Simulation summary

We ran HSE06 hybrid DFT on C on O's site in 2H-CuAlO2 [P63/mmc] and found that its transition level above valence band (+1/0) is 0.33 eV, its transition level below conduction band (+1/0) is 3.16 eV, its transition level above valence band (0/-1) is 1.71 eV, its transition level below conduction band (0/-1) is 1.79 eV, its transition level above valence band (-1/-2) is 2.49 eV and its transition level below conduction band (-1/-2) is 1.00 eV. We ran r2SCAN meta-GGA on AuSc4Se2S [P2/m, no. 10] and found that its interband ε2 (3 eV) is 4.1 and its interband ε2 (5 eV) is 7.7. When Na4MnNp3Se8 [R-3m, no. 166] is calculated with r²SCAN+rVV10, the states at Fermi level with spin-orbit coupling is 0.17 per eV per atom. We ran PBE0 on N on O's site next to Ta on Hf's site in monoclinic HfO2 [P21/c] and found that its binding energy (positive if they attract) (N_O(+2) + Ta_Hf(+1) → N_O–Ta_Hf(+3)) is -0.31 eV, its binding energy (positive if they attract) (N_O(-1) + Ta_Hf(+1) → N_O–Ta_Hf(0)) is 0.61 eV, its binding energy (positive if they attract) (N_O(-1) + Ta_Hf(0) → N_O–Ta_Hf(-1)) is 0.13 eV and its binding energy (positive if they attract) (N_O(-1) + Ta_Hf(-1) → N_O–Ta_Hf(-2)) is -0.21 eV. We ran DFT (PBEsol) on MnGaO3 [P63/mmc, no. 194] and found that its reflectance at 589 nm is 20.34 %, its refractive index at 589 nm is 2.593, its extinction coefficient at 589 nm is 0.332, its refractive index at 193 nm is 1.594 and its extinction coefficient at 193 nm is 1.157. We ran r²SCAN+rVV10 on ordered In0.75Ga0.25Te [I-42m, no. 121] and found that its plasma frequency is 0.45 eV, its rms Fermi velocity is 2.86 ×10⁵ m/s, its resistivity times mean free path is 742 ×10⁻¹⁶ Ω m², its lowest plasma frequency is 0.37 eV, its highest plasma frequency is 0.49 eV and its resistivity times mean free path along best axis is 634 ×10⁻¹⁶ Ω m². We ran r²SCAN+rVV10 shifted to the HSE06 gap on Al4(P2S6)3 [C2, no. 5] and found that its onset of direct absorption at 1 per μm is 3.47 eV, its calculated onset above band gap is 0.26 eV, its onset of direct absorption at 10 per μm is 4.05 eV, its direct absorption at 589 nm is 0.00 per μm and its efficiency of an ideal solar cell 0.5 μm thick by direct absorption is 1.6 %. When LaY6Te8 [Fm-3m, no. 225] is calculated with r²SCAN+rVV10, the electrons per atom (filled shells, La 5d) is 2.2, the electrons per atom (filled shells, La 4f) is 0.2, the band centre from the Fermi level (filled shells, La 4f) is -2.48 eV, the electrons per atom (filled shells, Y 4d) is 2.2, the electrons per atom (filled shells, Te 5s) is 1.6 and the band centre from the Fermi level (filled shells, Te 5s) is -12.44 eV. When a Ta_V center in Y2VIr3 [R-3m, no. 166] (1 in 4) is calculated with r2SCAN meta-GGA, the density of states within about 0.4 eV of the Fermi level is 0.542 states/eV per atom. When Cs2TlIn3F12 [R-3m, no. 166] is calculated with r2SCAN meta-GGA, the energy above hull is 15 meV/atom, the cohesive energy is 3.98 eV/atom, the density is 4.95 g/cm³ and the formation energy with spin-orbit coupling is -2.787 eV/atom. When Li2HgI4 [I-42m, no. 121] is calculated with r²SCAN+rVV10 shifted to the HSE06 gap, the refractive index at long wavelengths is 2.05, the electronic permittivity is 4.22, the refractive index at 589 nm is 2.18, the birefringence at long wavelengths is 0.033, the birefringence at 589 nm is 0.044 and the Abbe number is 10. As measured, Pd3S (orthorhombic high-temperature phase, Ama2) has a density of 9.58 g/cm³ (quenched, direct density measurement). We ran r2SCAN meta-GGA on Pd3S [Cmcm, no. 63] and found that its shear modulus is 42.4 GPa, its Young's modulus is 114 GPa, its Poisson ratio is 0.35, its density is 9.24 g/cm³, its hydrostatic bulk modulus is 107 GPa and its universal anisotropy index is 1.2.